Computed values

According to DFT-PBE, MgBe$_{2}$Cl$_{6}$ (magnesium beryllium chloride) (Fdd2) has a magnetic moment of 0.00 μB per formula unit.